- Li2MgMn3O8 (P4332): DFT-r2SCAN unit cell volume (56 atoms) 543.8 Å³
- Pd$_{3}$Cu$_{3}$Ga$_{2}$ (Pmmm): DFT (LDA) unit cell volume 102.7 Å³, number of atoms in the cell 8, volume per atom 12.83 Å³
- NbIr2Al (Fm-3m): vdW-DF-C09 unit cell volume (16 atoms) 242.9 Å³
- Ce$_{7}$BBr$_{12}$ (R-3): r2SCAN+U unit cell volume (hexagonal axes) 2064 Å³, number of formula units Z 3
- B33 ZrNi (Cmcm): DFT-r2SCAN unit cell volume 132.3 Å³, number of formula units Z 4
- TaNbP$_{2}$ (Pc): PET-OMat-S (machine-learned potential) unit cell volume 128.3 Å³, number of formula units Z 2
- V$_{4}$Os$_{2}$BeSi (Pm): DFT-r2SCAN unit cell volume (8 atoms) 100.1 Å³
- Cu3Ti-type Cu$_{3}$Sn: MACE-MPA-0 (machine-learned potential) unit cell volume 115.4 Å³, number of formula units Z 2, volume per atom 14.43 Å³
- CaCu$_{2}$GeS$_{4}$ (I222): DFT-PBEsol unit cell volume (Z = 2) 319.7 Å³
- NpGa$_{2}$ (Fd-3m): DFT (LDA) unit cell volume (24 atoms) 421.9 Å³
- Ga$_{3}$As$_{2}$Sb (I-4m2): DFT-r2SCAN unit cell volume (12 atoms) 296.5 Å³, volume per atom 24.71 Å³
- rock-salt CsBr (Fm-3m): PET-OMAD-S (machine-learned potential) unit cell volume (8 atoms) 371.4 Å³, volume per atom 46.42 Å³
- BaSrLi (I4mm): r2SCAN+rVV10 unit cell volume 284.1 Å³, number of atoms in the cell 6
- HfGeSi$_{2}$O$_{8}$ (Immm): PET-OMat-S (machine-learned potential) unit cell volume (24 atoms) 231.8 Å³, volume per atom 9.658 Å³
- Cs$_{3}$Sn$_{2}$Br$_{9}$ (Pnma): r2SCAN+rVV10 unit cell volume (56 atoms) 2008 Å³, volume per atom 35.86 Å³
- YRhAuIn (Pmmm): optB88-vdW unit cell volume 80.35 Å³, number of formula units Z 1
- VPt (Cmmm): DFT-HSE06 unit cell volume 111.8 Å³, number of formula units Z 4
- ZrTi$_{4}$Co (C2/m): DFT-r2SCAN unit cell volume 203.4 Å³, number of atoms in the cell 12
- cubic SrTiO$_{3}$: DFT-PBE unit cell volume (5 atoms) 61.08 Å³, volume per atom 12.22 Å³
- Pr$_{8}$MnFe$_{3}$ (P6$_{3}$mc): DFT-PBE unit cell volume 649.2 Å³, number of formula units Z 2
- Ca3LaY3O9 (R3): MACE-MPA-0+D3(BJ) (machine-learned potential) unit cell volume (hexagonal axes) 750.9 Å³, number of atoms in the cell 48, volume per atom 15.64 Å³
- Cu$_{12}$Cd$_{6}$Ge$_{5}$PoTe$_{24}$ (C2): HSEsol unit cell volume 2726 Å³, number of formula units Z 2, volume per atom 28.40 Å³
- Li$_{3}$V$_{4}$As$_{4}$ (P4mm): DFT-r2SCAN unit cell volume 195.6 Å³, number of atoms in the cell 11
- Nb3W (Cmme): DFT-r2SCAN unit cell volume 278.6 Å³, number of formula units Z 4
- ThRuH$_{3}$ (Cmcm): DFT-r2SCAN unit cell volume 222.6 Å³, number of formula units Z 4, volume per atom 11.13 Å³
- Hg$_{3}$O$_{2}$Cl$_{2}$ (P2$_{1}$/c): r2SCAN+rVV10 unit cell volume 296.2 Å³, number of atoms in the cell 14
- Nb2B2As (Pmmn): DFT-r2SCAN unit cell volume 134.5 Å³, number of atoms in the cell 10
- CsLiCu$_{2}$Br$_{4}$ (I222): BLYP unit cell volume 556.1 Å³, number of formula units Z 2
- KTl$_{3}$F$_{4}$ (Pm): DFT-PBEsol unit cell volume 165.1 Å³, number of atoms in the cell 8
- NaLiBi$_{2}$O$_{6}$ (R32): DFT-PBEsol unit cell volume (hexagonal axes) 382.7 Å³, number of formula units Z 3
- La$_{2}$ZrO$_{5}$ (C2/c): DFT-r2SCAN unit cell volume (32 atoms) 491.2 Å³
- NbTi3N4 (P4/mmm): DFT-PBEsol unit cell volume 77.08 Å³, number of atoms in the cell 8